crystal; symmetry; method; result
scandium hafnium silicide Sc₃HfSi₈; Pmm2, No. 25; r²SCAN; ρ × λ (worst axis) 42.2 ×10⁻¹⁶ Ω m²
TaNi12Ga3; P4/mmm; r²SCAN; "ρ × λ (worst axis) 43.7 ×10⁻¹⁶ Ω m²; spin polarization of the current 9 %"
Mg-Ag-In compound Mg₃AgIn₁₂; P4/mmm, No. 123; r²SCAN; ρ × λ (worst axis) 11.2 ×10⁻¹⁶ Ω m²
Fe-Co compound FeCo; P4mm, No. 99; r²SCAN; "ρ × λ (worst axis) 12.2 ×10⁻¹⁶ Ω m²; spin polarization of the current 87 %"
Mg₂Rh₅Si₂As; P4/mbm, No. 127; r²SCAN; ρ × λ (worst axis) 55.8 ×10⁻¹⁶ Ω m²
strontium palladium indium germanide Sr₂Pd₄In₃Ge; P-4m2, No. 115; r²SCAN; ρ × λ (worst axis) 30.1 ×10⁻¹⁶ Ω m²
Ca-Hf-Pd compound Ca₃HfPd₄; P4/mmm, No. 123; r²SCAN; ρ × λ (worst axis) 27.9 ×10⁻¹⁶ Ω m²
InSn4Bi; C2/m; r²SCAN; ρ × λ (worst axis) 14.8 ×10⁻¹⁶ Ω m²